Computed values

r2SCAN meta-GGA run on FeRh4Ir4 [I4/mmm] finished: Fe quadrupolar asymmetry parameter η_Q = 0.00, V_zz at the Rh nucleus = -0.81 ×10²¹ V/m²
r2SCAN+U run on Ba3In2NpO9 [P-3m1] finished: ΔE_hull = 0.0 meV/atom, volumetric mass density = 7.37 g/cm3
HSE06 hybrid DFT run on AlB2-type TaB2 [P6/mmm], Ta 4f7/2 photoelectron line finished: XPS binding energy referenced to E_F = 23.52 eV
r2SCAN+rVV10 run on amorphous Sc2O3–Al2O3–La2O3 (46 mol% Sc2O3, 33 mol% Al2O3, 21 mol% La2O3) (remark: a learned potential made the glass) finished: high-frequency dielectric constant ε_∞ = 3.83, ε_s = 17.9
r2SCAN shifted to the HSE06 gap run on MgCN2 [Pnma] finished: RI (long-wavelength limit) = 1.89, ion-clamped dielectric constant = 3.59, 589 nm refractive index = 1.93, birefringence in the long-wavelength limit = 0.526, 589 nm birefringence = 0.565, Abbe value = 39
MACE-MPA-0 (machine-learned potential) run on BeCa3O4 [I-42m] (remark: doubtful: it relaxed to a cell whose proportions differ from the given one's by over 8%) finished: frequency of the lowest Γ-point optical mode (negative values denote imaginary frequencies) = 182.1 cm-1
r2SCAN with HSE06 band edges run on Ti2Pt2SnSi [Pm], Ti vacancy, site 1b at 0.63 0.5 0.88 finished: double acceptor level (2-/-) above E_v = 0.53 eV, double acceptor level (2-/-) below E_c = 0.90 eV, triple acceptor level (3-/2-) above E_v = 0.67 eV, triple acceptor level (3-/2-) below E_c = 0.77 eV, transition level (4-/3-) above E_v = 0.77 eV, transition level (4-/3-) below E_c = 0.67 eV
r2SCAN+rVV10 run on NiAuTe4 [P2/m] finished: saturation magnetization = 0.030 T, spin polarisation at the Fermi level = 8 %